First-principles data

We ran DFT-PBEsol on SrMgAuAg (R3m, rhombohedral) and found that its conventional cell volume (hexagonal axes) is 295.9 Å³ and its number of atoms in the cell is 12.
We ran DFT-HSE06 on MgCdZnSe2S (P1, triclinic) and found that its conventional cell volume (Z = 2) is 298.1 Å³.
We ran r²SCAN+rVV10 on Li2RuF6 (P42/mnm, tetragonal) and found that its conventional cell volume (Z = 2) is 189.5 Å³.
We ran r²SCAN+rVV10 on ScGa2Te4 (R-3m, rhombohedral) and found that its conventional cell volume (hexagonal axes) is 642.2 Å³ and its number of atoms in the cell is 21.
When rock salt zirconium(II) oxide is calculated with MACE-MPA-0 (machine-learned potential), the conventional cell volume is 100.5 Å³ and the number of formula units Z is 4.
When Ba2Pd3As3 (Immm, orthorhombic) is calculated with DFT-PBEsol, the conventional cell volume is 703.5 Å³ and the number of atoms in the cell is 32.
We ran SOGGA11 on Mg2SnGeP4 (I-4, tetragonal) and found that its conventional cell volume (16 atoms) is 376.4 Å³.
We ran PBE+D3(BJ) on TiPtS2Se2 (P2/m, monoclinic) and found that its conventional cell volume (Z = 1) is 118.6 Å³.
We ran r²SCANh on Sc3AlO6 (R3) and found that its conventional cell volume (hexagonal axes, 30 atoms) is 321.6 Å³.
When MgTaNbO6 (P-421m, tetragonal) is calculated with DFT-r2SCAN, the conventional cell volume (Z = 2) is 205.2 Å³ and the volume per atom is 11.40 Å³.
When Nb2SeS2 (P21/c, monoclinic) is calculated with r²SCAN+rVV10, the conventional cell volume (40 atoms) is 746.8 Å³ and the volume per atom is 18.67 Å³.
We ran DFT-PBEsol on BiSbAsPO10 (P1, triclinic) and found that its conventional cell volume (Z = 1) is 196.5 Å³ and its volume per atom is 14.03 Å³.
We ran DFT-PBEsol on Li8Ge (I4/mmm, tetragonal) and found that its conventional cell volume is 317.6 Å³ and its number of formula units Z is 2.
When monoclinic titanium(II) oxide is calculated with TPSS, the conventional cell volume (20 atoms) is 214.6 Å³.
When Rh8Ir2Pt (C2/m, monoclinic) is calculated with DFT-r2SCAN, the conventional cell volume is 306.7 Å³ and the number of atoms in the cell is 22.
When SrRu2O6 (Pnma, orthorhombic) is calculated with DFT-r2SCAN, the conventional cell volume (36 atoms) is 443.2 Å³.
When RhCo (R-3m, rhombohedral) is calculated with DFT-PBE, the conventional cell volume (hexagonal axes, Z = 3) is 76.46 Å³.
We ran PET-MAD-S 1.6 (machine-learned potential) on Ca2Au2Ag3 (C2/m, monoclinic) and found that its conventional cell volume (Z = 2) is 304.1 Å³.
We ran DFT-HSE06 on CaNb2IrPt (Fmm2, orthorhombic) and found that its conventional cell volume is 415.5 Å³ and its number of atoms in the cell is 20.
We ran rev-vdW-DF2 on BTe (R-3m, rhombohedral) and found that its conventional cell volume (hexagonal axes) is 250.6 Å³ and its number of atoms in the cell is 12.
We ran DFT-r2SCAN on SrAl4S7 (P63) and found that its conventional cell volume (Z = 2) is 544.6 Å³.
We ran DFT-r2SCAN on LiAgC2 (P-6m2, hexagonal) and found that its conventional cell volume is 65.23 Å³, its number of atoms in the cell is 4 and its volume per atom is 16.31 Å³.
We ran DFT-r2SCAN on Pt4Cu2InGa (I4/mmm, tetragonal) and found that its conventional cell volume is 236.3 Å³ and its number of atoms in the cell is 16.
When VWSi2 (Pm, monoclinic) is calculated with DFT-r2SCAN, the conventional cell volume is 376.6 Å³, the number of atoms in the cell is 28 and the volume per atom is 13.45 Å³.
We ran rigid-ion Morse (force field) on theta-Al2O3 (C2/m) and found that its conventional cell volume is 178.7 Å³, its number of formula units Z is 4 and its volume per atom is 8.934 Å³.
We ran DFT-PBEsol on CaCu2GaAl (I-4m2) and found that its conventional cell volume is 172.3 Å³ and its number of formula units Z is 2.
When BiNiO3 (R-3c) is calculated with SevenNet-0 (machine-learned potential), the conventional cell volume (hexagonal axes) is 341.9 Å³, the number of atoms in the cell is 30 and the volume per atom is 11.40 Å³.
We ran revPBE on La2O2(SO4) (lanthanum oxysulphate) (C2/c, monoclinic) and found that its conventional cell volume (36 atoms) is 519.8 Å³.
When Pb2CdSnTe4 (Imm2, orthorhombic) is calculated with DFT-PBEsol, the conventional cell volume is 1001 Å³, the number of formula units Z is 4 and the volume per atom is 31.29 Å³.
When MnWSi2 (Amm2, orthorhombic) is calculated with MACE-MPA-0 (machine-learned potential), the conventional cell volume (Z = 2) is 105.8 Å³.
We ran DFT-PBEsol on Li2TaNbO6 (R3) and found that its conventional cell volume (hexagonal axes) is 315.3 Å³ and its number of formula units Z is 3.
We ran DFT-PBEsol on FeCoSi2 (P21, monoclinic) and found that its conventional cell volume (Z = 2) is 85.52 Å³.